- CuMgF4 (space group P21/c): GGA-PBEsol volume of the unit cell (Z = 2) 134.2 Å³
- SnAl2Ga2O8 (space group C2/m): r²SCAN volume of the unit cell (26 atoms) 289.5 Å³, volume per atom 11.14 Å³
- ScK3H5F (space group P1): PET-MAD-S 1.6 (machine-learned potential) volume of the unit cell (10 atoms) 176.3 Å³
- NiPdPtFe (space group R3m): PET-OMat-S (machine-learned potential) volume of the unit cell (hexagonal axes) 163.6 Å³, number of formula units Z 3